Computed values

formula & space group & theory & result \\
\hline
Ni$_{3}$PtCo$_{3}$Fe & P$\bar{4}$m2 & PET-OMat-S (machine-learned potential) & unit-cell volume 92.66 Å³; number of atoms in the cell 8 \\
PbYbLi & P$\bar{6}$m2 & r²SCAN & unit-cell volume 222.0 Å³; number of atoms in the cell 9 \\
FeMnPtPd2Ni3 & Pm & MACE-MPA-0 (machine-learned potential) & unit-cell volume (Z = 1) 107.1 Å³ \\
cubic perovskite strontium zirconate & - & GGA-PBEsol & unit-cell volume 70.31 Å³; number of atoms in the cell 5; volume per atom 14.06 Å³ \\